Calculated properties

Conduction-band electrons in γ-gallium monoselenide (space group R3m) was studied in PBEsol on HSE06 bands (remark: The mobility isn't shown to be converged with the carriers' mesh of wavevectors; Its two meshes differ by a factor of 1.5 or more, so the mobility and what follows from it may be far off), where its 300 K charge-carrier drift mobility parallel to the a-axis equals 490 cm²/(V s) and its μ_drift (∥ c, 300 K) equals 570 cm²/(V s).
Within r²SCAN+rVV10, two-layer WFeCl5 is found to have a separation work of 0.216 J m⁻², a shear-mode force constant per unit area of 11.1 GPa/nm and a vertical gap between the layers' outermost atomic centres of 2.633 Å.
Within r²SCAN, AlZn2PdRh2Zr3 (space group Amm2) is found to have an Im ε_inter at ħω = 3 eV of 14 and an Im ε_inter at ħω = 5 eV of 9.5.
C15H20O2 (space group Cc) was studied in r²SCAN+rVV10, where its 2p-projected electron count per C site in the occupied bands equals 2.9, its barycentre of the filled part of the C 2p band referenced to the valence band edge Ev equals -4.48 eV, its 1s-projected electron count per H site in the occupied bands equals 0.7, its barycentre of the filled part of the H 1s band referenced to the valence band edge Ev equals -4.68 eV, its 2p-projected electron count per O site in the occupied bands equals 4.6 and its barycentre of the filled part of the O 2p band referenced to the valence band edge Ev equals -3.45 eV.
Ni6EuS8 (space group R-3) was studied in r²SCAN, where its Vzz(Eu) equals -10.8 ×10²¹ V/m², its (Vxx − Vyy)/Vzz at the Eu site equals 0.00, its magnitude of the Eu quadrupole coupling constant equals 236 MHz, its highest Eu NQR frequency equals 70.8 MHz, its Vzz(Ni) equals -7.87 ×10²¹ V/m² and its (Vxx − Vyy)/Vzz at the Ni site equals 0.15.
In8CoCe2 (space group P4/mmm) was studied in r²SCAN, where its formation enthalpy equals -0.41 eV per atom.
MgTiF6 (space group Fm-3m) was studied in DFT-LDA, where its bulk modulus K equals 98 GPa.
CaB2C2 (space group I4/mcm) was studied in r²SCAN, where its vib. free energy (50 K) equals 115 meV atom⁻¹, its vib. free energy (100 K) equals 114 meV atom⁻¹, its vib. free energy (200 K) equals 110 meV atom⁻¹, its vib. free energy (298 K) equals 101 meV atom⁻¹, its vib. free energy (600 K) equals 47 meV atom⁻¹ and its vib. free energy (1000 K) equals -73 meV atom⁻¹.
Interstitial Au in amorphous ZrO2 (mean over sites) was studied in HSE (remark: this method failed its lab check; a learned potential made the glass), where its transition level ε(2+/3+) measured from the VBM equals 1.81 eV, its transition level ε(2+/3+) measured down from the CBM equals 3.39 eV, its transition level ε(+/2+) measured from the VBM equals 1.25 eV, its transition level ε(+/2+) measured down from the CBM equals 3.95 eV, its transition level ε(0/+) measured from the VBM equals 3.95 eV and its donor ionization energy (0/+) equals 1.26 eV.
Cu7PdNi4 (space group P-1) was studied in r²SCAN, where its mean Bader charge on nickel atoms equals -0.02 e, its mean Bader charge on palladium atoms equals -0.39 e and its mean Bader charge on copper atoms equals 0.07 e.
BaGd2Te4 (space group Pnma) was studied in r²SCAN+rVV10, where its √⟨u_a²⟩ of Ba at 298 K equals 0.119 Å, its √⟨u_b²⟩ of Ba at 298 K equals 0.102 Å, its Ba c-axis RMS displacement at 298 K equals 0.115 Å, its √⟨u_a²⟩ of Gd at 298 K equals 0.110 Å, its √⟨u_b²⟩ of Gd at 298 K equals 0.098 Å and its Gd c-axis RMS displacement at 298 K equals 0.103 Å.
A self-localized hole in Al2SrGeO6 (space group C2/c) was studied in r²SCAN, where its self-trapping energy equals 0.72 eV, its level energy relative to the VBM (E − E_VBM) equals 2.47 eV and its distortion energy E_dist equals 1.75 eV.